Calculated properties

Within r²SCAN, LuNiCd7 in Cmcm is found to have a cell volume V (36 atoms) of 731.5 Å³.
Ga4Al2PSb5 in No. 8 was studied in PET-OMAD-S (machine-learned potential), where its unit cell volume (24 atoms) equals 654.1 Å³.
La2Pd4GaGe3 in No. 99 was studied in r²SCAN, where its unit cell volume (10 atoms) equals 195.5 Å³.
Within RPBE, Cu2GaAlO4 in No. 164 is found to have a unit-cell volume of 90.10 Å³ and a number of formula units Z of 1.
Ag4Al5 in P-1 was studied in MACE-MPA-0 (machine-learned potential), where its cell volume (Z = 1) equals 149.8 Å³.
Within r2SCAN+rVV10, Cs2Pd2Sn in No. 166 is found to have a unit cell volume (hexagonal axes, Z = 3) of 626.7 Å³.
Within PBE, thio-LISICON Li4GeS4 is found to have a conventional cell volume of 682.9 Å³ and a number of formula units Z of 4.
Within PBE, MgO is found to have a unit-cell volume (8 atoms) of 76.60 Å³.
Ag2CuAsS4 in No. 40 was studied in PBEsol, where its volume of the conventional unit cell equals 645.8 Å³ and its number of formula units Z equals 4.
Ga5P4As in No. 8 was studied in PBE, where its volume of the conventional unit cell equals 428.5 Å³ and its number of formula units Z equals 2.
YThB4 in No. 71 was studied in r²SCAN, where its unit-cell volume (Z = 2) equals 155.9 Å³.
K2ZrMoO6 in No. 123 was studied in r²SCAN, where its unit cell volume (10 atoms) equals 132.9 Å³ and its volume per atom equals 13.29 Å³.
Within PET-OMat-S (machine-learned potential), Ir8Cu in No. 139 is found to have a volume of the unit cell of 257.8 Å³, a number of formula units Z of 2 and a volume per atom of 14.32 Å³.
Within PBEsol, InMoO4F in C2/m is found to have a unit cell volume of 490.0 Å³ and a number of formula units Z of 4.
Y3GeS2 in No. 15 was studied in PBEsol, where its cell volume V equals 523.3 Å³ and its number of formula units Z equals 4.
Zr3N4 in No. 220 was studied in PBE, where its unit cell volume (28 atoms) equals 449.1 Å³.
ordered In0.5GaAl0.5S3 in No. 146 was studied in r²SCAN, where its cell volume (hexagonal axes, 30 atoms) equals 566.8 Å³.
TiTaO4 in Pc was studied in r2SCAN+U, where its unit cell volume equals 135.5 Å³ and its number of formula units Z equals 2.
Within rMS-RPBEl, B1 PbSe is found to have a unit-cell volume (8 atoms) of 238.1 Å³.
Within r2SCAN+U, Ni7In2Si8O26 in No. 2 is found to have a unit cell volume of 440.3 Å³, a number of atoms in the cell of 43 and a volume per atom of 10.24 Å³.
Within r2SCAN+D3(BJ), Ga6P3As2Sb in No. 25 is found to have a cell volume (Z = 1) of 264.7 Å³.
scheelite-type CaMoO4 in No. 88 was studied in PBE, where its cell volume V (24 atoms) equals 323.2 Å³.
Ca2AgGa in No. 38 was studied in PET-OMat-S (machine-learned potential) (remark: doubtful: it relaxed to a cell whose proportions differ from the given one's by over 8%), where its volume of the conventional unit cell equals 213.1 Å³, its number of atoms in the cell equals 8 and its volume per atom equals 26.64 Å³.
Within r²SCAN, In3AlO6 in No. 146 is found to have a volume of the conventional unit cell (hexagonal axes) of 347.0 Å³ and a number of formula units Z of 3.